We ran r2SCAN+rVV10 on tetragonal CuZn₂AlPo₄ [I4̄2m, #121] and found that its net spin moment is 0.00 μ_B/atom. We ran r2SCAN+D3 on rhombohedral Lu₂Al₂C₃ [R3̄m, #166] and found that its net spin moment is 0.00 μ_B/atom. We ran DFT-HSE06 on NaIn(CO3)2 [P2/c] and found that its net spin moment is 0.00 μ_B/atom. We ran DFT-r2SCAN on monoclinic KNiSnO₄ [C2/m, #12] and found that its net spin moment is 0.00 μ_B/atom. We ran r2SCAN+rVV10 on trigonal Ni₂CoO₆ [P3̄1m, #162] and found that its net spin moment is 0.00 μ_B/atom. When monoclinic ZnGeCl₄ [P2₁/c, #14] is calculated with r2SCAN+D4, the net spin moment is 0.00 μ_B/atom. We ran DFT-r2SCAN on Th2BeAlSi2 [Imm2] and found that its net spin moment is 0.00 μ_B/atom. When tetragonal CaTl₃ [I4/mmm, #139] is calculated with DFT-r2SCAN, the net spin moment is 0.00 μ_B/atom.